First-principles data

Compound; Symmetry; Theory; Result
Fe(OH)Cl2·H2O; P1; r2SCAN+rVV10; "unit cell volume 105.6 Å³; number of formula units Z 1"
LaAsSb; P4/nmm; TM; "unit cell volume 158.4 Å³; number of formula units Z 2"
Zr₂Co₂Cd; P4/mbm, tetragonal; DFT (r2SCAN); "volume of the conventional unit cell 172.6 Å³; number of formula units Z 2"
NaCaSb; F4̄3m, cubic; DFT (LDA); "unit cell volume 371.8 Å³; number of atoms in the cell 12"
HfTi₃O₈; Immm, orthorhombic; GFN1-xTB (tight binding); "unit-cell volume 233.0 Å³; number of atoms in the cell 24"
RbScGeBr₆; P312, trigonal; r2SCAN+rVV10; "unit-cell volume 315.4 Å³; number of formula units Z 1"
AgNO₂; Imm2, orthorhombic; r2SCAN+D3(BJ); "volume of the conventional unit cell 103.4 Å³; number of atoms in the cell 8"
CdCoNiPb; F4̄3m, cubic; hybrid DFT (HSE06); unit cell volume (Z = 4) 271.0 Å³
HfOS; P4/nmm, tetragonal; ωB97X; volume of the conventional unit cell (Z = 2) 80.90 Å³
HfCrNO; R3m; DFT (PBE); "unit cell volume (hexagonal axes) 126.4 Å³; number of atoms in the cell 12"
L21 Ni₂ZrAl; -; revPBE; "volume of the conventional unit cell 234.1 Å³; number of formula units Z 4"
Hf₂Co₃Si; P6₃/mmc, hexagonal; DFT (PBEsol); conventional cell volume (12 atoms) 158.3 Å³
CsNiF5; Immm; r2SCAN+rVV10; unit-cell volume (Z = 2) 214.6 Å³
MgLaCd2; Fm-3m; MACE-MPA-0 (machine-learned potential); "volume of the unit cell 413.3 Å³; number of atoms in the cell 16"
ZrV2S4Se2; P-3m1; r2SCAN+rVV10; "unit-cell volume 183.9 Å³; number of formula units Z 1; volume per atom 20.44 Å³"
MoNb₂Se₃Te₃; P3m1, trigonal; r2SCAN+rVV10; "volume of the conventional unit cell 218.0 Å³; number of formula units Z 1"